DFT results

- Hf₃Ru₄Ge₄ [#71]: PET-OMat-S (machine-learned potential) lowest zone-center optical phonon frequency (negative if imaginary) 53.41 cm^-1
- Sr₂(AsO₄)Cl [#64]: r²SCAN average volume per atom 17.8 Å³ per atom
- CsPt₂S₃ [#166], (0001) slab: r2SCAN+rVV10 specific surface energy 0.24 J m-2
- Li₄CdN₂ [#12], (0001) biaxial strain, ε = -1.2%: r2SCAN+D4 direction-averaged hole mass mh (harmonic mean) 1.199 m_0, median energy of optical transitions 3.932 eV, ΔE vs. the undeformed cell 1.492 meV per atom, mean biaxial stress (tension positive) -1.816 GPa
- LiCuO [#139], copper interstitial: r2SCAN with HSE06 band edges no. of unpaired electrons for defect charge +1 0.00, no. of unpaired electrons for defect charge 0 1, no. of unpaired electrons for defect charge -1 0.00
- CaMn₂As₂ [#164]: Boltzmann equation in r2SCAN (remark: without scattering by spins) r2SCAN Boltzmann-transport lattice thermal conductivity anisotropy (highest/lowest direction) at room temperature 1.44, minimum principal component of κph(300 K) from the BTE at the r²SCAN level 5.41 W/(m·K), orientationally averaged κ_lat at room temperature from r2SCAN 7 W/(m·K)
- Sc₂Re₃Al [#194]: r²SCAN zz component of the Sc electric-field-gradient tensor in its principal axis system -0.87 ×10²¹ V/m², ηQ(Sc) 0.00, Sc NQCC (absolute value) 4.64 MHz, maximum scandium nuclear quadrupole resonance (NQR) frequency 0.993 MHz, zz component of the Re electric-field-gradient tensor in its principal axis system -24.8 ×10²¹ V/m², ηQ(Re) 0.89
- Ca₂InVO₆ [#14], CB electrons: r2SCAN with spin–orbit coupling Seebeck coefficient at 600 K and a carrier concentration of 1e+18 cm⁻³ -812 μV/K, Seebeck coefficient at 600 K and a carrier concentration of 1e+19 cm⁻³ -614 μV/K, Seebeck coefficient at 600 K and a carrier concentration of 1e+20 cm⁻³ -417 μV/K, Seebeck coefficient at 600 K and a carrier concentration of 1e+21 cm⁻³ -231 μV/K